Simulation summary

Formula; Symmetry; Theory; Remark; Result
Ta7Ir; Pm-3, no. 200; r2SCAN; metallic, and in good metals electrons carry most of the heat; "electronic heat conductivity λe at 300 K by the Wiedemann–Franz–Lorenz law 14 W/mK; Pugh ratio (K/G) 2.36; speed of sound (longitudinal) 4.57 km/s; shear-wave speed cs 2.38 km/s; average speed of sound 2.66 km/s; T_Debye 304 K; minimum lattice thermal conductivity 0.77 W/mK"
VNi2Ir2; C2/m, no. 12; r2SCAN; -; "spectral reflectance R(λ) at 450 nm 71 %; spectral reflectance R(λ) at 550 nm 67 %; spectral reflectance R(λ) at 633 nm 65 %; spectral reflectance R(λ) at 650 nm 65 %"
InVF2; R-3m, no. 166; r2SCAN; -; mean combined spin moment of each V atom and the polarization it induces 2.98 Bohr magnetons
La2NiMnO6; Fm-3m, no. 225; r²SCAN+U shifted to the HSE06 gap; -; "static refractive index n(0) 2.43; ε∞ 5.93; index of refraction at 589 nm 2.59; photon energy hν at the 1 per micron onset of direct absorption 3.39 eV; calculated absorption threshold measured from the band-gap energy 0.93 eV; photon energy hν at the 10 per micron onset of direct absorption 3.39 eV"